Computed values

Y2BiPS2 in P-4m2 was studied in GGA-PBEsol, where its unit-cell volume (Z = 1) equals 128.8 Å³.
Within r²SCAN, Al6Ge in Amm2 is found to have a unit-cell volume of 2644 Å³ and a number of formula units Z of 22.
Ca2PdPb in Fm-3m was studied in GGA-PBE, where its unit-cell volume equals 417.3 Å³, its number of formula units Z equals 4 and its volume per atom equals 26.08 Å³.
Mn2YBiO6 in R3 was studied in PET-OMat-S (machine-learned potential), where its unit-cell volume (hexagonal axes) equals 374.2 Å³ and its number of atoms in the cell equals 30.
ScAuNiGa in P6_3mc was studied in PET-OMat-S (machine-learned potential), where its unit-cell volume equals 133.2 Å³ and its number of formula units Z equals 2.
Within MACE-MPA-0+D3(BJ) (machine-learned potential), CdZn2O3 in P3m1 is found to have a unit-cell volume of 81.01 Å³, a number of formula units Z of 1 and a volume per atom of 13.50 Å³.
Within r2SCAN+rVV10, Cs2LiAlAsP in Pbam is found to have a unit-cell volume of 660.7 Å³ and a number of atoms in the cell of 24.
Within HSE, TaNbRh2Pt2Zn2 in C222 is found to have a unit-cell volume of 236.9 Å³ and a number of formula units Z of 2.
Within r²SCAN, Cd2MnTe3 in P6_3mc (remark: not the ground state) is found to have a unit-cell volume (12 atoms) of 410.5 Å³.
Na4H8InBO8Cl2 in P-4m2 was studied in GGA-PBEsol, where its unit-cell volume (Z = 1) equals 278.6 Å³.
LaCuTe2 in R-3m was studied in r2SCAN+rVV10, where its unit-cell volume (hexagonal axes) equals 482.6 Å³ and its number of atoms in the cell equals 12.
Within r²SCAN, BaAs2Bi in C2/m is found to have a unit-cell volume (Z = 4) of 509.8 Å³.
Within GGA-PBEsol, MgCdCu in P4/nmm is found to have a unit-cell volume (6 atoms) of 102.3 Å³.
Within vdW-DF2, Rh is found to have a unit-cell volume (4 atoms) of 61.48 Å³.
Within r²SCAN, CuPSe in Cc is found to have a unit-cell volume (Z = 8) of 461.0 Å³ and a volume per atom of 19.21 Å³.
LiGaS2 in Pna21 was studied in r²SCAN, where its unit-cell volume (Z = 4) equals 321.0 Å³.
Within r2SCAN+D3, ZrIrSb in F-43m is found to have a unit-cell volume (Z = 4) of 250.3 Å³.
Within PBE+U, Co2InFeO5 in P6_3/mmc is found to have a unit-cell volume of 222.5 Å³ and a number of atoms in the cell of 18.
Within MACE-MPA-0 (machine-learned potential), Ti5In4Ge in P4/mmm is found to have a unit-cell volume (Z = 1) of 183.8 Å³ and a volume per atom of 18.38 Å³.
Within GGA-PBE, Sn3Zn2O5 in R-3m is found to have a unit-cell volume (hexagonal axes) of 415.1 Å³ and a number of formula units Z of 3.
Within GGA-PBE, HfZr2CN2 in C2 is found to have a unit-cell volume (24 atoms) of 295.1 Å³.
Within r2SCAN+D3(BJ), CrTe2I in C2/m is found to have a unit-cell volume (16 atoms) of 498.9 Å³.
Within GGA-PBEsol, TiS2 in I4/m is found to have a unit-cell volume of 517.6 Å³ and a number of formula units Z of 8.
Fe2CoPdNi4 in P4/mmm was studied in SevenNet-0 (machine-learned potential), where its unit-cell volume (Z = 1) equals 92.92 Å³.